| formula | symmetry | theory | remark | result |
|---|---|---|---|---|
| CrO3Rb2 | No. 15 | r2SCAN+U | - | net magnetic moment 2.00 μB per formula unit |
| VWS3Se | P3m1 | HSE06+D3(BJ) | another spin order may be lower | magnetic moment 1.01 μB/formula unit |
| SnGe2S5 | R3m | r2SCAN+rVV10 | - | total magnetic moment per formula unit 0.00 μB |
| CoCu | P-6m2 | GGA-PBE | - | total magnetic moment 1.56 μB/formula unit |
| LiNaTe4Y2 | No. 74 | r²SCAN | - | total magnetic moment 0.00 μB/formula unit |
| AuO32Sr16Zr7 | No. 1 | r2SCAN0 | the magnetic order is undecided | total spin moment 1.00 μB per formula unit |
| BiMn | No. 194 | MS2 | - | total magnetic moment 3.56 μB per formula unit |
| CeIn5Rh | No. 123 | revTPSS | - | magnetic moment 0.9 μB per formula unit |
| Nb3Ni | No. 223 | GGA-PBE | - | magnetic moment 0.00 μB per formula unit |
| AgAl5Se6Te2 | No. 3 | r2SCAN+rVV10 | - | magnetic moment 0.00 μB/formula unit |
| AlIrLiMg | No. 166 | r²SCAN | - | total spin moment per formula unit 0.00 μB |
| Ca4Ge4O11 | No. 1 | r2SCAN+rVV10 | - | magnetic moment 0.00 μB per formula unit |
| F34Fe7Pb7 | No. 12 | DFT-LDA | not the ground state | magnetic moment 34.00 μB per formula unit |
| AgBi4GaSn2 | No. 121 | r2SCAN+rVV10 | - | net magnetic moment 0.00 μB/formula unit |
| B19 WIr | Pmma | r²SCAN | - | magnetic moment 0.00 μB/formula unit |
| Be8CoTi3 | No. 160 | r²SCAN | - | M_tot per f.u. 2.99 μB |